Simulation summary

GGA-PBEsol gives Mg$_{5}$CoS$_{6}$ (C2/m) a formation energy from the elements of -1.20 eV per atom.

GGA-PBEsol gives WCo$_{5}$ (Cmmm) (remark: doubtful) a magnetization M of 0.62 μB per atom.

r²SCAN with HSE06 band edges gives the point defect Li$_{\mathrm{Sr}}$ in Sr$_{3}$B$_{6}$O$_{11}$F$_{2}$ (P2$_{1}$) (Wyckoff site 2a, (x, y, z) = (0.02, 0, 0.24), atomic chemical potentials minimizing the defect formation energy) (remark: further charges may be stable) a defect formation enthalpy with the Fermi energy at midgap of 0.29 eV.

WC gives the (110) surface of Co4Pt5Zn (P4/mmm) (5.7 Å film) a work function of 5.03 eV.